YRh on Ge(110) was studied in r2SCAN meta-GGA, where its areal energy density of the interface equals -0.45 J m-2.
ZrPd₃ on top of AlGaN₂(000-1) was studied in r2SCAN meta-GGA, where its areal energy density of the interface equals 1.99 J m-2.
PtGa2 on Ge(111) was studied in r2SCAN meta-GGA, where its areal energy density of the interface equals 0.51 J m-2.
PdSb₂ on top of Si(001) was studied in r2SCAN meta-GGA, where its areal energy density of the interface equals 0.66 J m-2.
WC on H-terminated diamond(110) was studied in r2SCAN meta-GGA, where its areal energy density of the interface equals 3.08 J m-2.
ReO₃ on top of GaN(000-1) was studied in r2SCAN meta-GGA, where its areal energy density of the interface equals -0.86 J m-2.
Within r2SCAN meta-GGA, TiZn₂ on top of GaP(001) is found to have an areal energy density of the interface of 0.14 J m-2.